First-principles data

At the r2SCAN + spin-orbit coupling level, lambda-MoFe2 shows an anisotropy constant K of -0.36 MJ/m³, a MAE of -0.044 meV per magnetic atom and a magnetic polarization J (spin only) of 1.60 T.
According to r2SCAN + spin-orbit coupling, Y2CoIr3 in R-3m has an anisotropy constant K of 3.71 MJ/m³ and a MAE of 2.4 meV per magnetic atom.
At the r2SCAN + spin-orbit coupling level, La12Co6Si in Im-3 shows an anisotropy constant K of 0.064 MJ/m³ and a MAE of 0.034 meV per magnetic atom.
According to r2SCAN + spin-orbit coupling, KYVCl6 in P-31c has an anisotropy constant K of -0.0011 MJ/m³, a MAE of -0.0017 meV per magnetic atom and a magnetic polarization J (spin only) of 0.14 T.
At the r2SCAN + spin-orbit coupling level, CoPt in Cm shows an anisotropy constant K of 6.12 MJ/m³, a MAE of 1.0 meV per magnetic atom, a μ₀H_K of 15 T, a hardness parameter κ of 2.63, a theoretical maximum energy product of 222 kJ/m³ and a magnetic polarization J (spin only) of 1.06 T. When CoPt (L1_0, P4/mmm) is measured, the saturation magnetisation is 1.01 T. When CoPt (phase not stated) is measured, the magnetic anisotropy constant is 4.9 MJ/m³ (K1).
According to r2SCAN + spin-orbit coupling, BaMn3Ge2 in P6_3/mmc has an anisotropy constant K of 0.80 MJ/m³, a MAE of 0.21 meV per magnetic atom, a μ₀H_K of 6.2 T, a hardness parameter κ of 3.08, a theoretical maximum energy product of 21 kJ/m³ and a magnetic polarization J (spin only) of 0.33 T.
At the r2SCAN + spin-orbit coupling level, MgMn3TiO8 in C2/m shows an anisotropy constant K of 0.14 MJ/m³ and a MAE of 0.046 meV per magnetic atom.
At the r2SCAN + spin-orbit coupling level, LaCo3Ni2 in P6/mmm shows an anisotropy constant K of 2.32 MJ/m³, a MAE of 0.41 meV per magnetic atom, a μ₀H_K of 8.4 T, a hardness parameter κ of 2.47, a theoretical maximum energy product of 95 kJ/m³ and a magnetic polarization J (spin only) of 0.69 T.
At the r2SCAN + spin-orbit coupling level, NiPt3 in Pnma shows an anisotropy constant K of 3.64 MJ/m³, a MAE of 1.3 meV per magnetic atom, a μ₀H_K of 23 T, a hardness parameter κ of 5.47, a theoretical maximum energy product of 30 kJ/m³ and a magnetic polarization J (spin only) of 0.39 T.
At the r2SCAN + spin-orbit coupling level, C14 NbCo2 in P63/mmc shows an anisotropy constant K of 3.06 MJ/m³, a MAE of 0.38 meV per magnetic atom, a μ₀H_K of 6.8 T, a hardness parameter κ of 1.73, a theoretical maximum energy product of 256 kJ/m³ and a magnetic polarization J (spin only) of 1.14 T.
At the r2SCAN + spin-orbit coupling level, MoMnPd4 in P4/mmm shows an anisotropy constant K of -0.32 MJ/m³ and a MAE of -0.18 meV per magnetic atom.
At the r2SCAN + spin-orbit coupling level, FeNi2Rh3 in Cmmm shows an anisotropy constant K of 1.69 MJ/m³, a MAE of 0.27 meV per magnetic atom, a μ₀H_K of 3.7 T, a hardness parameter κ of 1.27, a theoretical maximum energy product of 264 kJ/m³ and a magnetic polarization J (spin only) of 1.15 T.
At the r2SCAN + spin-orbit coupling level, V2AuN in R-3m shows an anisotropy constant K of 1.18 MJ/m³ and a MAE of 0.18 meV per magnetic atom.
According to r2SCAN + spin-orbit coupling, Ni5Si in Amm2 has an anisotropy constant K of 0.36 MJ/m³, a MAE of 0.047 meV per magnetic atom, a μ₀H_K of 2.4 T, a hardness parameter κ of 1.80, a theoretical maximum energy product of 27 kJ/m³ and a magnetic polarization J (spin only) of 0.37 T.
According to r2SCAN + spin-orbit coupling, V6CuAl5 in Immm has an anisotropy constant K of 0.17 MJ/m³ and a MAE of 0.030 meV per magnetic atom.
According to r2SCAN + spin-orbit coupling, MnRh4Al5 in P4/mmm has an anisotropy constant K of 0.40 MJ/m³, a MAE of 0.33 meV per magnetic atom, a μ₀H_K of 4.1 T, a hardness parameter κ of 2.86, a theoretical maximum energy product of 12 kJ/m³ and a magnetic polarization J (spin only) of 0.25 T.
At the r2SCAN + spin-orbit coupling level, V4SiSb2 in I4/mcm shows an anisotropy constant K of -1.65 MJ/m³ and a MAE of -0.31 meV per magnetic atom.
At the r2SCAN + spin-orbit coupling level, Nb2VPt in P4_2/mmc shows an anisotropy constant K of 1.91 MJ/m³ and a MAE of 0.78 meV per magnetic atom.
According to r2SCAN + spin-orbit coupling, Sr2Mn(BO3)2 in C2/m has an anisotropy constant K of 0.012 MJ/m³ and a MAE of 0.0099 meV per magnetic atom.
At the r2SCAN + spin-orbit coupling level, BaSnVF6 in P1 shows an anisotropy constant K of 0.011 MJ/m³, a MAE of 0.0091 meV per magnetic atom and a magnetic polarization J (spin only) of 0.25 T.
According to r2SCAN + spin-orbit coupling, FeCo2Pt in I4/mmm has an anisotropy constant K of 1.16 MJ/m³, a MAE of 0.12 meV per magnetic atom, a μ₀H_K of 1.7 T, a hardness parameter κ of 0.71, a theoretical maximum energy product of 576 kJ/m³ and a magnetic polarization J (spin only) of 1.70 T.
At the r2SCAN + spin-orbit coupling level, Nb3V in Fm-3m shows an anisotropy constant K of -0.086 MJ/m³ and a MAE of -0.037 meV per magnetic atom.
At the r2SCAN + spin-orbit coupling level, CrFePt2 in I-4m2 shows an anisotropy constant K of -10.3 MJ/m³ and a MAE of -1.8 meV per magnetic atom.
At the r2SCAN + spin-orbit coupling level, YMnInBr6 in P-31c shows an anisotropy constant K of -0.014 MJ/m³ and a MAE of -0.027 meV per magnetic atom.
According to r2SCAN + spin-orbit coupling, SrMnF4 in Cmcm has an anisotropy constant K of 0.023 MJ/m³.
At the r2SCAN + spin-orbit coupling level, TaCoRh2 in P4/mmm shows an anisotropy constant K of -1.67 MJ/m³, a MAE of -0.58 meV per magnetic atom and a magnetic polarization J (spin only) of 0.34 T.
According to r2SCAN + spin-orbit coupling, MnGeF6 in P21/c has an anisotropy constant K of 0.010 MJ/m³ and a MAE of 0.0067 meV per magnetic atom.
According to r2SCAN + spin-orbit coupling, Y3Fe8Co in R-3m has an anisotropy constant K of -0.40 MJ/m³, a MAE of -0.052 meV per magnetic atom and a magnetic polarization J (spin only) of 1.18 T.
At the r2SCAN + spin-orbit coupling level, MgFeRh2 in P4/mmm shows an anisotropy constant K of -1.20 MJ/m³, a MAE of -0.41 meV per magnetic atom and a magnetic polarization J (spin only) of 0.92 T.
At the r2SCAN + spin-orbit coupling level, Mg3MnO2(BO3)2 in C2/m shows an anisotropy constant K of 0.045 MJ/m³, a MAE of 0.037 meV per magnetic atom and a magnetic polarization J (spin only) of 0.27 T.
At the r2SCAN + spin-orbit coupling level, VMn6Al5 in Immm shows an anisotropy constant K of 0.036 MJ/m³, a MAE of 0.0053 meV per magnetic atom, a μ₀H_K of 0.074 T, a hardness parameter κ of 0.17, a theoretical maximum energy product of 67 kJ/m³ and a magnetic polarization J (spin only) of 1.21 T.
At the r2SCAN + spin-orbit coupling level, MnScInS3 in Cmcm shows an anisotropy constant K of 0.072 MJ/m³ and a MAE of 0.059 meV per magnetic atom.